antifluorite K2S by vdW-DF-C09 → conventional cell volume (12 atoms) 393.7 Å³